Crystal; Symmetry; System; Functional; Remark; Result; experiment
post-perovskite calcium iridate; -; Sb-for-Ir substitution (Sb(Ir)), 1 in 6; PBEsol; -; density of states within about 0.4 eV of the Fermi energy 0.429 states/eV per atom; -
As1 Ca1 Cl1 Zn1; R-3m; -; HSE06; -; calculated Eg (1L) 1.83 eV; -
In1 Pd2; Pnma; -; r2SCAN; -; mean ε2 over 800–2500 nm (interband only, no Drude term) 35; -
Ga1 La2 Pd3 Sn4; P-4m2; -; r2SCAN; -; Fermi-level density of states g(EF) in the presence of SOC 0.38 per eV per atom; -
CoSi on Si(001), with segregated Bi; -; -; r2SCAN; -; interfacial energy 1.63 J/m²; -
Al4 As3 In1 P2; I-4m2; Cd-for-In substitution (Cd(In)), 1 in 5; HSE06; -; substitution energy E_sub 1.23 eV; -
B-tantalum pentoxide; -; Ar interstitial (Ar(i)); r²SCAN with HSE06 band edges; further charges may be stable; "unpaired-spin count for q = +3 1; unpaired-spin count for q = 0 0.00"; -
ThSi2-type plutonium disilicide; -; -; r2SCAN; -; "zz component of the Si electric-field-gradient tensor in its principal axis system -2.42 ×10²¹ V/m²; η of the EFG at Si 0.10"; -
B9 Ca1 N1; R-3m; -; r2SCAN; -; "conduction-band effective mass parallel to the ab plane 0.61 m_e; electron m* (∥ c) 0.55 m_e"; -
NaC3H2O3N3·H2O; P-1; -; r²SCAN+rVV10; -; "average partial charge on sodium by Bader partitioning 0.90 e; average partial charge on carbon by Bader partitioning 1.97 e; average partial charge on oxygen by Bader partitioning -1.28 e; average partial charge on nitrogen by Bader partitioning -1.33 e; average partial charge on hydrogen by Bader partitioning 0.58 e"; -
Ca1 Sn4 Te5; Immm; -; r²SCAN + spin-orbit coupling; The undoped crystal's own electrons and holes change the coefficient by 10 μV/K or more up to 10¹⁸ per cm³ at 600 K and up to 10¹⁹ at 900 K, and the second set's often at heavier doping and lower temperature too. Those values hang on the gap, and on giving electrons and holes the same relaxation time. r2SCAN usually makes a gap too narrow. HSE06 gives these bands a gap of 0.40 eV; "thermoelectric power of the undoped crystal at 300 K 110 uV/K; thermoelectric power of the undoped crystal at 600 K 67 uV/K; thermoelectric power of the undoped crystal at 900 K 50 uV/K"; -
Mg1 S1 Sc3; Pm-3m; Mn-for-Mg substitution (Mn(Mg)), 1 in 8; PBEsol; doubtful; density of states within about 0.4 eV of the Fermi energy 0.880 states/eV per atom; -
cubic ZnS (110)/Si (100) interface, fit 3; -; -; r²SCAN+rVV10 with HSE06 band edges; -; "valence-band edge of ZnS above that of Si -1.78 eV; conduction-band edge of ZnS above that of Si 0.513 eV"; the interface of Si with ZnS: valence band offset = 0.7 eV (in size, (111) face)
α-dibismuth trimolybdenum dodecaoxide; -; -; r²SCAN0; -; "a-axis length 7.671 angstrom; b-axis length 11.437 angstrom; lattice parameter c 11.978 angstrom; lattice parameter β 114.84 °"; -
Ag2 Ca3 Ge1; P-3m1; -; r2SCAN; -; "N_3d(EF) of Ca in states/(eV·Ca atom) 0.31; N_4d(EF) of Ag in states/(eV·Ag atom) 0.022; N_4s(EF) of Ge in states/(eV·Ge atom) 0.032; N_4p(EF) of Ge in states/(eV·Ge atom) 0.23"; -
amorphous hafnium zirconium oxynitride (Zr/(Hf+Zr) = 0.21, N/(N+O) = 0.07); -; -; r²SCAN+rVV10; a learned potential made the glass; dens. 8.70 g/cm^3; -
Ge1 Sc2 Te4; C2/m; temperature: 600, bands: hse06, carriers: holes, doping: 19; AMSET without the carriers' screening of phonons (r²SCAN's bands fitted to HSE06's, with spin-orbit coupling); -; "Seebeck coefficient calculated with AMSET at 600 K and a hole concentration of 10¹⁹ cm⁻³ 365 uV/K; (S²σ)_max for hole doping (AMSET, T = 600 K) 13.2 μW/(cm K²); peak thermoelectric power factor (PF) for holes along the most favorable axis calculated with AMSET at 600 K 23.4 μW/(cm K²); ratio of the maximum p-type power factor along the best axis to the worst-axis power factor at the same carrier concentration (AMSET, 600 K) 5.9; figure of merit zT at 600 K and optimal hole doping, using an assumed value of κl 0.43"; -
Li1 Ni4 O8; C2/m; -; r²SCAN+U; the magnetic order is undecided; "site magnetic moment (max.) 0.96 Bohr magnetons; spontaneous magnetization 0.09 T; min(E_non-FM) − EFM 1 meV per magnetic atom"; -
Ga5 Sc2 Zn1; Pbam; -; r2SCAN; -; "magnitude of the Zn quadrupole coupling constant 8.14 MHz; highest NQR transition frequency for Zn 2.44 MHz"; -
ordered Hg0.5Zn0.5Te; P-4m2; -; r²SCAN+rVV10 and r²SCAN; -; maximum piezoelectric energy-harvesting figure of merit (FOM) 0.2 GPa; -
Cr1 Ge1 N1 O1; Pmc21; -; r2SCAN; -; volume per atom 12.0 Å^3/atom; -
Nb3PoBr7; P3m1; -; r²SCAN+rVV10 shifted to the HSE06 gap; -; "refractive index at 589 nm (E ⊥ c) 2.76; refractive index n in the crystallographic c direction at λ = 589 nm 3.21"; -
TmBi (thulium bismuthide); Fm-3m; -; r²SCAN+rVV10; -; "optical absorption per unit volume of a small spherical particle in water between 400 and 700 nm 11 μm²/μm³; optical absorption per unit volume of a small spherical particle in water between 700 and 1350 nm 3.5 μm²/μm³"; -
Nb2WAu; Cmmm; -; r2SCAN; -; "elastic shear modulus 57.9 GPa; Young's modulus (Y) 159 GPa; transverse contraction ratio 0.37; mass per unit volume 13.7 g/cm^3; bulk modulus 212 GPa; Ranganathan–Ostoja-Starzewski anisotropy index 0.74"; -